Calculated properties

| formula | space group | case | theory | remark | result | lab value |
|---|---|---|---|---|---|---|
| monoclinic K3LaPu2S6 | C2/m | - | r2SCAN+rVV10 | - | size of the spin moment per plutonium atom with spin-orbit interaction included 4.57 Bohr magnetons; net spin magnetisation including spin-orbit coupling 9.71 μB per formula unit | - |
| orthorhombic YGe (010)/cubic KZnF3 (110) | - | - | r2SCAN+rVV10 | this method failed a lab check: work of separation | interfacial work of separation 1.38 J m⁻² | - |
| NiAs-type NiS | - | - | r2SCANh | - | ΔH_f -0.71 eV atom⁻¹ | formation enthalpy = -92.8 kJ/mol, or -0.481 eV/atom (NiAs type, 298 K) |
| NaAgGa2Te4 | I-4 | - | DFT (r2SCAN) | - | bulk modulus B_0 36 GPa | - |
| tetragonal Eu3Ag2 | P4/mbm | - | DFT (r2SCAN) | - | ε_1 at 633 nm -6.2; Im(ε) at 633 nm 11 | - |
| Ta3Ir | Pm-3n | 193Ir Mössbauer spectrum | DFT (r2SCAN) | - | Ir isomer shift relative to Ir metal 1.39 mm/s; quadrupole splitting ΔE_Q of Ir 0.00 mm/s | - |
| orthorhombic Mg3ZnO4 | Cmmm | - | DFT (r2SCAN) | - | ΔE_hull 24 meV/atom; cohesive energy 4.86 eV atom⁻¹; theoretical density 4.47 g/cm3 | - |
| cubic Sc2Hg3Sb4 | P-43m | +1.2% uniaxial strain along [110] | revTPSS | - | hole effective mass (harmonic mean over directions) 0.119 mₑ | - |
| tetragonal YMn2Ga2C | P4/mmm | - | DFT (r2SCAN) | - | shortest Mn–C distance 2.02 Å; first-neighbor distance r(Ga–Ga) 2.41 Å; shortest Y–C distance 2.78 Å | - |
| tetragonal CsTl2NbTe4 | I-42m | - | HISS | - | calculated electronic band gap 2.47 eV | - |
| Ba3Pt2Zn4 | C2/m | - | DFT (r2SCAN) | - | unscreened Drude plasma frequency ħω_p 3.81 eV; lowest of the three principal unscreened plasma energies 3.25 eV; lowest bulk plasmon energy 6.33 eV; quasi-static Q_LSPR (−ε_1/ε_2) at 633 nm 0.57; fraction of incident sunlight absorbed by an opaque specimen 41 %; VLT (10 nm film) 41 % | - |
| Sr5CaSn2O2 | I4/mmm | - | vdW-DF2 | - | V/N 28.1 Å³ per atom | - |
| rhombohedral Mn3CrSe8 | R-3m | - | r2SCAN+rVV10 | - | μ_0M_s 0.51 T; spin polarisation P(E_F) 51 % | - |
| monoclinic Mg3ZnSe3Te | Pm | - | DFT (r2SCAN) | - | ⟨d⟩ from the Mg site to its 4 NNs 2.618 Å | - |
| Hf6InBi | Pm-3 | - | HSE12s | - | electronic density of states near the Fermi level (within about 0.2 eV) 0.903 states/eV per atom | - |
| rhombohedral MgNi4P2 | R-3m | - | DFT (r2SCAN) | - | ε_1 at 633 nm 0.62; Im(ε) at 633 nm 17 | - |